Simulation summary

Compound  Symmetry  Method  Result
Zn3Pt2Ni  P4/mmm, no. 123  r²SCAN  mean Bader basin volume V_Bader of Ni 12.4 Å³; mean Bader basin volume V_Bader of Pt 18.0 Å³; mean Bader basin volume V_Bader of Zn 10.5 Å³
CrYB4  Pbam, no. 55  GGA-PBEsol  total magnetic moment per atom 0.00 μB/atom